Computed values

Crystal & Symmetry & Case & Functional & Remark & Thermopower at room temperature for a doping level of 1e+18 cm⁻³ [μV K⁻¹] & Thermopower at room temperature for a doping level of 1e+19 cm⁻³ [μV K⁻¹] & Thermopower at room temperature for a doping level of 1e+20 cm⁻³ [μV K⁻¹] & Thermopower at room temperature for a doping level of 1e+21 cm⁻³ [μV K⁻¹] \\
\hline
CaAu$_2$F$_{12}$ & C2 & valence-band holes & HSE06 + SOC & The holes are so heavy that they may hop rather than move in bands, which the calculation assumes & 839 & 640 & 442 & 244 \\